Simulation summary

When Ag2CO3 (P63/mmc) is calculated with r2SCAN, the unit cell volume (12 atoms) is 162.4 Å³.
When PdTeO₃ (P2₁/m) is calculated with r2SCAN+rVV10, the volume of the conventional unit cell (10 atoms) is 151.3 Å³ and the volume per atom is 15.13 Å³.
We ran r2SCAN on Fe₃CaO₆ (C2/m) and found that its conventional cell volume (20 atoms) is 242.0 Å³ and its volume per atom is 12.10 Å³.
We ran PBEsol on TaW₂ (I4/mmm) and found that its unit cell volume is 97.48 Å³, its number of atoms in the cell is 6 and its volume per atom is 16.25 Å³.